First-principles data

According to r²SCAN, La4AuAl3 in P4/mmm (remark: metallic, and in good metals electrons carry most of the heat) has a bulk over shear modulus of 2.90, a longitudinal sound speed of 3.54 km/s, a transverse sound speed of 1.72 km/s, a mean sound speed of 1.93 km/s, a Debye temperature of 191 K and a minimum lattice thermal conductivity of 0.43 W/(m K).
At the r²SCAN level, Al₂Zn₂Cu₅ in No. 12 (remark: metallic, and in good metals electrons carry most of the heat) shows a bulk over shear modulus of 3.33, a longitudinal sound speed of 5.10 km/s, a transverse sound speed of 2.36 km/s, a mean sound speed of 2.66 km/s, a Debye temperature of 341 K and a minimum lattice thermal conductivity of 1.0 W/(m K).
At the r²SCAN level, GaRh₂Ta₂Sb in No. 122 shows a bulk over shear modulus of 2.45, a longitudinal sound speed of 5.02 km/s, a transverse sound speed of 2.58 km/s, a mean sound speed of 2.89 km/s, a Debye temperature of 326 K and a minimum lattice thermal conductivity of 0.81 W/(m K).
According to r²SCAN, Ga₂In₃Ca₂ in No. 12 (remark: metallic, and in good metals electrons carry most of the heat) has a bulk over shear modulus of 1.92, a longitudinal sound speed of 3.81 km/s, a transverse sound speed of 2.11 km/s, a mean sound speed of 2.35 km/s, a Debye temperature of 241 K and a minimum lattice thermal conductivity of 0.53 W/(m K).
According to r²SCAN, Cu₂Pd₃Ba in No. 191 (remark: metallic, and in good metals electrons carry most of the heat) has a bulk over shear modulus of 2.32, a longitudinal sound speed of 4.31 km/s, a transverse sound speed of 2.26 km/s, a mean sound speed of 2.52 km/s, a Debye temperature of 286 K and a minimum lattice thermal conductivity of 0.71 W/(m K).
According to r²SCAN, NiY₂As in No. 38 (remark: metallic, and in good metals electrons carry most of the heat) has a bulk over shear modulus of 1.69, a longitudinal sound speed of 5.18 km/s, a transverse sound speed of 2.98 km/s, a mean sound speed of 3.31 km/s, a Debye temperature of 355 K and a minimum lattice thermal conductivity of 0.81 W/(m K).
At the r²SCAN level, MnY₂C₂ in No. 62 (remark: metallic, and in good metals electrons carry most of the heat) shows a bulk over shear modulus of 1.58, a longitudinal sound speed of 6.16 km/s, a transverse sound speed of 3.61 km/s, a mean sound speed of 4.00 km/s, a Debye temperature of 476 K and a minimum lattice thermal conductivity of 1.2 W/(m K).
At the r²SCAN level, IrNi₈S₈ in No. 225 (remark: metallic, and in good metals electrons carry most of the heat) shows a bulk over shear modulus of 2.29, a longitudinal sound speed of 5.95 km/s, a transverse sound speed of 3.13 km/s, a mean sound speed of 3.50 km/s, a Debye temperature of 426 K and a minimum lattice thermal conductivity of 1.1 W/(m K).